Simulation summary

Within HSE06, InCdAgSe3 [Cc, monoclinic] is found to have a cell volume of 685.4 Å³, a number of atoms in the cell of 24 and a volume per atom of 28.56 Å³.